Simulation summary

Crystal	Symmetry	Functional	Result
Li$_2$AuGa	#216	PBE	cell volume 243.2 Å³; number of formula units Z 4
HfSi$_4$C$_3$Ge$_2$	#8	PET-OMAD-S (machine-learned potential)	unit cell volume (Z = 2) 289.9 Å³